{"formula": "B1 LuN", "xc": "r2SCAN", "bulk modulus [GPa]": 186}